compound  space group  functional  remark  near-Fermi-level density of states (DOS, window half-width ≈ 0.4 eV) [states/eV per atom]
hexagonal TaZn$_2$  P6$_3$/mmc, no. 194  MS-PBEl  doubtful: the average over energy may be far from the value at the Fermi level itself, and can even change the other way  0.602